## monoclinic Ga2S3 (Cc)
r2SCAN meta-GGA results
ε∞: 5.58
measured: Ga2S3 (γ, F-43m): electronic permittivity = 5.8 (298 K, infrared reflectivity)

## TiTa2Te6 (P-31m)
r²SCAN+rVV10 results
E_exfol: 23.6 meV Å⁻²

## Li2CuSi (F-43m, cubic)
r2SCAN meta-GGA results
calculated density: 3.58 g/cm^3
energy above the convex hull of competing phases: -15 meV atom⁻¹
cohesive energy: 3.21 eV atom⁻¹
electronic density of states at the Fermi level N(EF): 0.25 per eV per atom

## KNO3 (R3m, rhombohedral), at 4 GPa
DFT (PBEsol) results
lowest zone-center optical phonon frequency (negative if imaginary): 144.3 cm^-1

## GaAl2AsN4 (I-42m, tetragonal)
DFT (PBEsol) results
computed E_gap: 0.00 eV

## Ca3N2 (F-43m)
r2SCAN meta-GGA results
net magnetization: 0.00 Bohr magnetons per atom

## L12 Mg3Sn
r2SCAN meta-GGA results
calculated density: 3.60 g/cm^3
energy above the convex hull of competing phases: 51 meV atom⁻¹
cohesive energy: 2.24 eV atom⁻¹
electronic density of states at the Fermi level N(EF): 0.34 per eV per atom

## rock-salt CdTe (Fm-3m, cubic)
r²SCAN+rVV10 results
photon-energy span of the optically clear window above the lowest-lying plasmon mode: 0.94 eV
width of the hyperbolic energy window: 0.00 eV
C*: 5
CIELAB L*: 70
red–green coordinate a*: 0.00
CIE b*: -5

## Mg2Sn(CN2)N2 (I-4m2, tetragonal)
HSE06 hybrid DFT results
computed smallest direct band-gap energy Eg,dir: 3.17 eV
calculated density: 3.55 g/cm^3
energy above the convex hull of competing phases: 62 meV atom⁻¹

## KBaPt3Sb3 (P-6)
r²SCAN+rVV10 results
calculated density: 7.36 g/cm^3
cohesive energy: 4.19 eV atom⁻¹
electronic density of states at the Fermi level N(EF): 0.55 per eV per atom

## NaBa2WO5(OH) (Cm, monoclinic)
r2SCAN meta-GGA results
net magnetization: 0.00 Bohr magnetons per atom

## CaMoB4 (P6/mmm, hexagonal), wavelength: 800, thickness: 10
PBEsol, for the best-conducting or the mean polarisation results
lowest plasmon energy ħω_p (highest-conductivity or averaged polarization): 19.30 eV